First-principles data

Ta on Ga2AsP(110)
functional: r2SCAN meta-GGA
interface energy: -0.14 J/m²

TiH<sub>2</sub> on β-Ga<sub>2</sub>O<sub>3</sub>(010)
functional: r2SCAN meta-GGA
interface energy: 1.17 J/m²

WC on Ga<sub>2</sub>AsP(110)
functional: r2SCAN meta-GGA
interface energy: 2.19 J/m²

ErAu on Si(100)
functional: r2SCAN meta-GGA
interface energy: 0.55 J/m²

VCoSi on 4H-SiC(0001)
functional: r2SCAN meta-GGA
interface energy: 2.66 J/m²

Mo3Si on Cd2SeTe(001)
functional: r2SCAN meta-GGA
interface energy: 1.63 J/m²

Ti3Rh5 on 6H-SiC(0001)
functional: r2SCAN meta-GGA
interface energy: 1.45 J/m²

ScAl<sub>3</sub> on BeTe(110)
functional: r2SCAN meta-GGA
interface energy: 0.17 J/m²

MgCu2 on α-Ga2O3(0001)
functional: r2SCAN meta-GGA
interface energy: -2.52 J/m²

TiCu on SiGe(110)
functional: r2SCAN meta-GGA
interface energy: -0.21 J/m²

Ta on c-BN(110)
functional: r2SCAN meta-GGA
interface energy: 2.79 J/m²

Rh<sub>2</sub>Sn on GaN(0001)
functional: r2SCAN meta-GGA
interface energy: 1.30 J/m²

TiCr2 on diamond(111)
functional: r2SCAN meta-GGA
interface energy: 2.31 J/m²

NiZn on AlN(000-1)
functional: r2SCAN meta-GGA
interface energy: 2.00 J/m²

PtPb<sub>4</sub> on 3C-SiC(100)
functional: r2SCAN meta-GGA
interface energy: 0.98 J/m²

NiSi<sub>2</sub> on Si(100), with segregated C
functional: r2SCAN meta-GGA
interface energy: 0.93 J/m²

RuO2 on ZnTe(110)
functional: r2SCAN meta-GGA
interface energy: -0.04 J/m²

Ni<sub>2</sub>In<sub>3</sub> on diamond(110)
functional: r2SCAN meta-GGA
interface energy: 4.50 J/m²

V<sub>2</sub>H on 3C-SiC(100)
functional: r2SCAN meta-GGA
interface energy: 1.08 J/m²

CuS2 on SiGe(110)
functional: r2SCAN meta-GGA
interface energy: -0.26 J/m²

Ca<sub>5</sub>Au<sub>2</sub> on c-BN(110)
functional: r2SCAN meta-GGA
interface energy: 2.52 J/m²

PdZn on AlN(10-10)
functional: r2SCAN meta-GGA
interface energy: 2.26 J/m²

VP4 on AlGaAs2(001)
functional: r2SCAN meta-GGA
interface energy: 1.05 J/m²

PtGe on CdTe(110)
functional: r2SCAN meta-GGA
interface energy: 0.77 J/m²